First-principles data

3C-CSi; r²SCAN; mass per unit volume: 3.22 g/cm³; E_hull (compound itself excluded from the hull): -299 meV per atom; cohesive energy of the solid: 6.44 eV/atom [lab value: density 3.21 g/cm³ (β (3C), 293 K), cohesive energy 1185 kJ/mol (zinc blende)]